Q: What does r2SCAN give for Cr$_{6}$AlGe (Pm$\bar{3}$, #200)?
A: The density of states at the Fermi energy is 0.43 per eV per atom.

Q: What does HSE06 with spin-orbit coupling where it matters, at 300 K give for ZnAlAsSe (R3m)?
A: The HSE06 hole DOS mass is 0.53 mₑ.

Task: estimate the r2SCAN+U and HSE06 result for La$_{3}$MnO$_{6}$ (Cmc2$_{1}$, #36) (remark: signs depend on the cell's orientation).
Answer: e$_{15}$ -0.03 C m⁻², e$_{24}$ 0.00 C m⁻², e$_{31}$ -0.14 C m⁻², e$_{32}$ -0.38 C m⁻² and e$_{33}$ -0.21 C m⁻²

Q: What does r2SCAN+rVV10 with HSE06 band edges give for hexagonal Nb$_{2}$GaC (10$\bar{1}$0) on a tetragonal SnO$_{2}$ (110) substrate (remark: this method failed a lab check: a barrier's change between two metals on one substrate)?
A: The φ$_{Bn}$ is -0.34 eV and the φ$_{Bp}$ is 3.20 eV.

Q: What does r2SCAN give for La$_{2}$InO$_{2}$ (I4/mmm, #139)?
A: The ΔE$_{f}$ is -2.7 eV per atom.

Task: estimate the r2SCAN+rVV10 result for Rb$_{2}$BaThSe$_{4}$ (P2/m, #10).
Answer: ΔE$_{f}$ -2.0 eV per atom

Q: What does DD-RSH-CAM give for a magnesium atom occupying a dysprosium lattice site (MgDy) in DyPSSe3 (P-1, no. 2) (remark: 4f levels left out)?
A: The acceptor level (−1/0) above E$_{v}$ is 0.92 eV and the acceptor level (−1/0) below E$_{c}$ is 1.63 eV.

Task: estimate the r2SCAN result for Ba2Cu (C2/m).
Answer: ΔE$_{f}$ 0.0 eV per atom

Q: What does r2SCAN with HSE06 band edges give for a La-on-Ca substitution in calcium thiosilicate (Ca$_{2}$SiS$_{4}$) (Pnma, #62) (site 4c at 0.23 0.25 0.48) (remark: further charges may be stable)?
A: The number of unpaired spins in charge state +1 is 0.00 and the number of unpaired spins in charge state 0 is 1.

Task: estimate the r2SCAN result for rhombohedral Al4C3 (R-3m) (at 600 K).
Answer: median phonon MFP for thermal transport 17 nm, median speed of heat-carrying phonons 5.5 km s⁻¹ and median phonon scattering time for heat-carrying modes 2.9 ps

Task: estimate the r2SCAN with spin–orbit coupling result for LiNdGe (P-62m) (remark: The undoped crystal's own electrons and holes change the coefficient by 10 μV/K or more up to 10²⁰ per cm³ at 300 K, up to 10²⁰ at 600 K and up to 10²¹ at 900 K, and the second set's often at heavier doping and lower temperature too. Those values, of which some even have their sign reversed, hang on the overlap, and on giving electrons and holes the same relaxation time. r2SCAN can close a real gap. In the DFT code and without spin-orbit coupling, HSE06 gives these bands no gap).
Answer: intrinsic σ/τ along the a axis at 300 K 2.1 ×10¹⁸ per Ω m s, intrinsic σ/τ along the a axis at 600 K 4.1 ×10¹⁸ per Ω m s, intrinsic σ/τ along the a axis at 900 K 6.1 ×10¹⁸ per Ω m s, undoped electrical conductivity over relaxation time along the c axis at 300 K 11 ×10¹⁸ per Ω m s, undoped electrical conductivity over relaxation time along the c axis at 600 K 23 ×10¹⁸ per Ω m s and undoped electrical conductivity over relaxation time along the c axis at 900 K 37 ×10¹⁸ per Ω m s

Q: What does DD-RSH-CAM give for a Si-on-B substitution in CsNbB$_{2}$O$_{6}$ (Pmn2$_{1}$, #31)?
A: The donor level (0/+1) above E$_{v}$ is 5.65 eV, the donor level (0/+1) below E$_{c}$ is 1.16 eV, the acceptor level (−1/0) above E$_{v}$ is 5.78 eV and the acceptor level (−1/0) below E$_{c}$ is 1.04 eV.